First-principles data

compound  space group  case  theory  result
CsRbSiSeS2  C2/m, #12  -  HSE06  theoretical energy gap 3.64 eV
Hg3BeS4  R3m  -  TASK  reciprocal of the direction-averaged inverse hole effective mass 0.301 m_e
ScHfCoSi2  C2/m, #12  -  r2SCAN  formation enthalpy -0.83 eV per atom
Tb4MgIr  F-43m  -  r2SCAN  electron–phonon coupling constant λ 0.51; Σλ_ν/λ for the three lowest phonon branches (ν = 1–3) 14 %; SC transition temperature with 4f magnetism ignored 0.66 K; Tc (anisotropic gap, no 4f moments) 0.71 K; McMillan estimate of Tc with the 4f electrons treated as non-magnetic 0.77 K; Allen–Dynes Tc neglecting 4f magnetic moments 0.78 K
Ge(110) (Fd-3m)/NaInS2(10-14) (R-3m) junction, lattice match 2  -  -  r2SCAN+rVV10  work of separation 0.652 J/m^2; smallest cross-interface atomic separation 2.34 Å; interface dipole 1.33 eV
Rb2MoBr5Cl  Fmm2  -  r2SCAN+U+rVV10  zz component of the Rb electric-field-gradient tensor in its principal axis system 1.31 ×10²¹ V/m²; EFG asymmetry (Rb) 0.13; size of the Rb NMR quadrupolar coupling CQ 4.23 MHz; Rb NQR frequency ν_NQR (highest line) 2.12 MHz; zz component of the Mo electric-field-gradient tensor in its principal axis system -13.4 ×10²¹ V/m²; EFG asymmetry (Mo) 0.23
Nb6Ga5Ge2Si5  Pmma  (001) surface  r2SCAN  surface energy σ 1.01 J/m^2
Cs2La2TeSe3  P3m1, #156  +2% equibiaxial strain in (11-20)  HSE06  lattice strain Δd/d0 of the (11-20) planes -1.251 %
Sr2ScBi2  Ibam  -  r2SCAN+rVV10  3d-projected electron count per Sc site in the occupied bands 1.9; DOS-weighted average of E − E_VBM over occupied Sc 3d states -1.48 eV; 6s-projected electron count per Bi site in the occupied bands 1.8; DOS-weighted average of E − E_VBM over occupied Bi 6s states -10.93 eV; 6p-projected electron count per Bi site in the occupied bands 4.6; DOS-weighted average of E − E_VBM over occupied Bi 6p states -2.35 eV
Ca3AuSn3Bi2  P-62m, #189  -  r2SCAN+rVV10  lightness in the CIE L*a*b* color space 77; color coordinate a* -4; CIELAB b* -7; metric chroma C*ab 8
YRhZn  Pnma  -  r2SCAN  Drude plasma frequency 3.9 eV; Fermi velocity vF (rms) 0.47 ×10⁶ m/s; N(EF) for both spins 0.50 per eV per atom; electron–phonon coupling constant λ 0.40; electron-phonon coupling parameter for transport 0.40; phonon energy ħω where cumulative λtr(ω) reaches λtr/2 13 meV
V6SnSi  Pm-3, #200  -  r2SCAN  Curie temperature TC 7.8 K; TMF 17 K; ΘCW 17 K; magnon band width 85 meV